Calculated properties

Q: What does DFT-LDA give for bcc vanadium?
A: The unit cell volume is 25.04 Å³ and the number of atoms in the cell is 2.

Task: estimate the DFT (PBEsol) result for Mg2Zn3S5 in Imm2.
Answer: unit cell volume 409.9 Å³, number of atoms in the cell 20 and volume per atom 20.49 Å³

Q: What does hybrid DFT (HSE06) give for wurtzite-stannite copper zinc silicon sulfide?
A: The unit-cell volume is 293.3 Å³ and the number of atoms in the cell is 16.

Task: estimate the DFT (r2SCAN) result for G-phase Mg6Ni16Si7.
Answer: cell volume V (Z = 4) 1407 Å³

Task: estimate the r2SCAN+rVV10 result for PuSnBr5 in P21/m.
Answer: unit cell volume 448.3 Å³ and number of formula units Z 2

Task: estimate the vdW-DF-cx result for tetragonal BiOCl in P4/nmm.
Answer: cell volume (Z = 2) 110.9 Å³

Q: What does DFT (PBEsol) give for FeAl6 in Cmcm?
A: The volume of the unit cell is 413.1 Å³, the number of atoms in the cell is 28 and the volume per atom is 14.75 Å³.

Task: estimate the DFT (PBE) result for Ga7PSb6 in R3m.
Answer: conventional cell volume (hexagonal axes, 42 atoms) 1203 Å³

Task: estimate the hybrid DFT (HSE06) result for PtPdNi4 in F-43m.
Answer: volume of the unit cell 297.4 Å³, number of atoms in the cell 24 and volume per atom 12.39 Å³

Q: What does DFT (r2SCAN) give for Mn3Pt in P63/mmc?
A: The unit-cell volume (Z = 2) is 116.4 Å³.

Q: What does DFT (r2SCAN) give for lanthanum nitride in I-43m?
A: The cell volume V is 455.7 Å³, the number of formula units Z is 8 and the volume per atom is 28.48 Å³.

Task: estimate the MACE-MPA-0 (machine-learned potential) result for LiAuH2 in R-3m.
Answer: unit cell volume (hexagonal axes) 134.5 Å³, number of atoms in the cell 12 and volume per atom 11.20 Å³

Task: estimate the DFT (r2SCAN) result for Mo2SiC in P63/mmc.
Answer: volume of the unit cell (Z = 2) 102.4 Å³ and volume per atom 12.80 Å³

Task: estimate the SCAN result for TaN in P-62m.
Answer: volume of the conventional unit cell 67.64 Å³ and number of formula units Z 3

Q: What does r2SCAN+D3(BJ) give for TiSnS2Se2 in P1?
A: The cell volume V (Z = 1) is 137.9 Å³ and the volume per atom is 22.99 Å³.

Task: estimate the DFT (PBE) result for Zr3TaSi2Ge2 in Fmmm.
Answer: unit-cell volume (Z = 4) 581.9 Å³